Computed values

r²SCAN predicts that S on O's site next to Zr on Si's site in alpha-quartz SiO2 (space group P3221) has a binding energy (positive if they attract) (S_O(+1) + Zr_Si(0) → S_O–Zr_Si(+1)) of 0.81 eV, a binding energy (positive if they attract) (S_O(0) + Zr_Si(0) → S_O–Zr_Si(0)) of 0.18 eV and a binding energy (positive if they attract) (S_O(0) + Zr_Si(-1) → S_O–Zr_Si(-1)) of 0.57 eV.